Calculated properties

Compound & Space group & Case & Functional & Result \\
\hline
Ga7AlO12 & P-1 & (001) surface, ending in O over 2 Ga, O and 2 O & r²SCAN & filled surface states above valence top 0.36 eV; tensile surface stress averaged over directions 0.1 N/m \\
(001)-oriented Ba(NH$_{3}$)(BH$_{4}$)$_{2}$ surface & Pnma & top layer H, then 2 H & r²SCAN & filled surface states above valence top 0.21 eV; empty surface states below conduction bottom 0.29 eV; tensile surface stress averaged over directions 0.1 N/m \\
(001)-oriented chalcopyrite-type BeSiP$_{2}$ surface & - & top layer half a plane of P, then BeSi & r²SCAN & filled surface states above valence top 0.34 eV; empty surface states below conduction bottom 0.58 eV; tensile surface stress averaged over directions 1.3 N/m \\
(010)-oriented Ba$_{2}$GdCl$_{7}$ surface & P2$_{1}$/c & top layer Cl, then Ba & r2SCAN+rVV10 & filled surface states above valence top 0.35 eV; tensile surface stress averaged over directions 0.4 N/m \\
($\bar{1}$11)-oriented K$_{2}$PdS$_{8}$O$_{26}$ surface & P$\bar{1}$ & top layer half a plane of O, then O & r²SCAN & filled surface states above valence top 0.13 eV; tensile surface stress averaged over directions 0.2 N/m \\
(101)-oriented BaAu$_{2}$O$_{4}$ surface & I4$_{1}$/a & top layer half a plane of Au, then Ba & r²SCAN & filled surface states above valence top 0.41 eV; tensile surface stress averaged over directions 0.8 N/m \\
(210)-oriented Mg$_{4}$(CN$_{2}$)N$_{2}$ surface & Pnma & top layer Mg, then 2 N & r²SCAN & filled surface states above valence top 0.10 eV; empty surface states below conduction bottom 0.43 eV; tensile surface stress averaged over directions 0.1 N/m \\
NaVSi2O6 & C2/c & (11-1) surface, ending in NaO over Si & r2SCAN+U & filled surface states above valence top 0.53 eV; tensile surface stress averaged over directions -0.2 N/m \\